Computed values

According to r2SCAN meta-GGA, a (110)-oriented surface of TiW3 (Fm-3m, No. 225) (outermost layer TiW3, subsurface TiW3) has a surface relaxation Δz of the outer Ti atoms (relative to the slab center, outward positive) of 0.05 angstrom and a surface relaxation Δz of the outer W atoms (relative to the slab center, outward positive) of -0.08 angstrom.